First-principles data

Formula & Symmetry & Case & Method & Remark & Result \\
\hline
hexagonal Mg3Sn & P6_3/mmc, hexagonal & - & r²SCAN & - & DOS at the Fermi level (SOC included) 0.45 per eV per atom \\
HfV3In2C2 & P3m1 & (11-20) surface, 4.6 Å film & r²SCAN & - & mean density of states in a window of roughly ±0.2 eV centred on EF 0.368 states/eV per atom \\
CsK2UF8 & I4/mmm & - & r2SCAN+U & - & electric field gradient Vzz at Cs 11.5 ×10²¹ V/m²; electric field gradient asymmetry η at the cesium nucleus 0.00; modulus of the cesium nuclear quadrupole coupling e²Qq/h 0.952 MHz; highest Cs NQR frequency 0.204 MHz; electric field gradient Vzz at K 0.65 ×10²¹ V/m²; electric field gradient asymmetry η at the potassium nucleus 0.00 \\
monoclinic Ba2B2O5 & P2_1/c, monoclinic & (001) facet, terminated by a half layer of O, with BO, B, BaO2, Ba, O, O, Ba, BaO2, B, BO, 2 O and BO beneath, from the bulk band edges & r²SCAN & - & E_vac − E_VBM 5.2 eV \\
hexagonal RaGa2O4 & P6_322, hexagonal & - & r²SCAN & - & energy spacing of the two uppermost valence bands 0.00 eV \\
cubic B4AsP3 & P-43m, cubic & - & PET-OMAD-S (machine-learned potential) & - & K0 152 GPa \\
tetragonal SrYIn2 & P4/mmm, tetragonal & - & r²SCAN & - & ρλ figure of merit along the worst transport axis 17.5 ×10⁻¹⁶ Ω m² \\
hexagonal TaCr2B6 & P6/mmm, hexagonal & - & r²SCAN & - & DOS at the Fermi level (SOC included) 0.23 per eV per atom; cohesive energy per atom with spin-orbit coupling (SOC) 6.21 eV per atom \\
monoclinic HoPaSe4 & C2/m, monoclinic & - & r2SCAN+rVV10 & 4f levels left out & calculated bandgap 1.2 eV \\
rhombohedral Li3Ag3ZnF8 & R-3m, rhombohedral & - & r²SCAN & - & ΔE_hull 33 meV/atom; E_coh 3.68 eV per atom; density ρ 5.30 g/cm³ \\
Fd-3m ScNi2 (111) contact on R-3m Sr3P2O8 (0001) & - & - & r2SCAN+rVV10 with HSE06 band edges & this method failed a lab check: a barrier's change between two metals on one substrate & n-type SBH 1.83 eV; p-type SBH 5.70 eV \\
monoclinic C4H14N2O6S2Zn & C2/c, monoclinic & - & r2SCAN+rVV10 & - & bulk modulus divided by modulus of rigidity 3.71; longitudinal acoustic velocity 4.19 km/s; speed of sound (transverse waves) 1.87 km/s; mean sound velocity vm 2.10 km/s; Debye temperature 294 K; κph,min 0.97 W/m·K \\
monoclinic MnFe2Te3 & P2_1/m, monoclinic & - & r2SCAN+rVV10 & - & Mn 3d partial density of states at the Fermi level per eV per Mn atom 0.18; Fe 3d partial density of states at the Fermi level per eV per Fe atom 0.71; Te 5s partial density of states at the Fermi level per eV per Te atom 0.005; Te 5p partial density of states at the Fermi level per eV per Te atom 0.28 \\
rhombohedral K2LiAs & R3m, rhombohedral & - & PET-MAD-S 1.6 (machine-learned potential) & - & E_f -0.5 eV per atom \\
orthorhombic V12PtSn3 & Pmmm, orthorhombic & - & r²SCAN & - & net spin moment 0.0 μ_B/atom \\
rhombohedral CaBi2TiO6 & R3, rhombohedral & - & r²SCAN & - & E_f -2.3 eV per atom \\
ZnGa2O4 & Imma & F on O's site, site 8h at 0 0.01 0.24 & r2SCAN with HSE06 band edges & - & ε(1+/0) − Ev 3.34 eV; donor ionization energy (1+/0) 0.03 eV \\
monoclinic GaB4As5 & Cm, monoclinic & - & r²SCAN & - & lowest q = 0 optical phonon frequency ν_opt (minus sign if imaginary) 90.24 cm⁻¹ \\
tetragonal Ti8Pb & I4/mmm, tetragonal & - & PET-MAD-S 1.6 (machine-learned potential) & - & E_f -0.1 eV per atom \\
tetragonal AgZn2InSe4 & I-42m, tetragonal & - & r2SCAN+rVV10 & - & atomic volume 25 Å³/atom \\
I4/m Ti5Se4 (100)/Pm-3m ScF3 (110) & - & - & r2SCAN+rVV10 & - & shortest film–substrate distance 2.01 angstrom; interface dipole potential step ΔV -1.69 eV \\
monoclinic AgIrF5 & C2/c, monoclinic & - & HSE06 & - & calculated bandgap 2.0 eV \\
monoclinic Ba2Mn(PO4)2 & P2_1/c, monoclinic & - & r2SCAN+U & - & C11 91.6 GPa; C12 49.6 GPa; C13 40.5 GPa; C22 107 GPa; C23 68.7 GPa; C33 121 GPa \\
orthorhombic Ca2Ti2SO5 & Fmm2, orthorhombic & - & HSE06 & - & atomic volume 14 Å³/atom \\
Pt2Al & Pnma & neutral Pt vacancy, site 4c at 0.05 0.25 0.21, Pt-rich & r²SCAN & - & formation energy 1.3 eV \\
orthorhombic Ca7Bi3O2 & Cmmm, orthorhombic & - & r2SCAN+rVV10 & - & ρλ figure of merit along the worst transport axis 279 ×10⁻¹⁶ Ω m² \\
CrFe2C & Pnma & - & r²SCAN & - & m(Cr) -1.93 μB; m(Fe) 2.10 μB \\
Zr8Sn & I4/mmm & - & r²SCAN & - & C11 152 GPa; C12 66.8 GPa; C13 79.9 GPa; C33 123 GPa; C44 63.9 GPa; C66 25.8 GPa \\
moganite (SiO2) & - & - & PBEsol & - & hole conductivity effective mass (directional harmonic mean) 2.919 m_0 \\
tetragonal Sr2Ni4SnSb3 & P-4m2, tetragonal & - & r²SCAN & - & CIE 1976 lightness 69; CIELAB red-green coordinate a* 7; CIELAB yellow-blue coordinate b* 11; CIE 1976 a,b chroma 13 \\
monoclinic Ag3PdSc3O8 & C2/m, monoclinic & - & r²SCAN & - & rms displacement of Sc along the a axis at 298 K 0.071 angstrom; r.m.s. amplitude of vibration of scandium parallel to the b axis at 298 K 0.069 angstrom; rms vibrational amplitude of scandium in the c direction at 298 K 0.103 angstrom; rms displacement of O along the a axis at 298 K 0.084 angstrom; r.m.s. amplitude of vibration of oxygen parallel to the b axis at 298 K 0.081 angstrom; rms vibrational amplitude of oxygen in the c direction at 298 K 0.094 angstrom \\
monoclinic Sc3InAl3N7 & Cm, monoclinic & Mg dopant on a Sc site (site 3 of 3), site fraction 1/9 & r²SCAN & - & lattice parameter a 9.590 angstrom; b-axis lattice constant 4.405 angstrom; c lattice constant 6.850 angstrom; mean dopant-site bond length (CN = 6) 2.241 angstrom; ΔV_atom/V_atom -0.554 % \\